1. Cu2SiSe3 in Cc: a calculation of effective masses (r2SCAN on HSE06's structure, without spin-orbit coupling) distance from the holes' edge to the other spin's 0.00 eV, mean mass of the heavier carrier in r2SCAN 0.73 mₑ
2. MgB2C2 in Cmce: a calculation of effective masses (r2SCAN on HSE06's structure, without spin-orbit coupling) distance from the holes' edge to the other spin's 0.00 eV, mean mass of the heavier carrier in r2SCAN 0.64 mₑ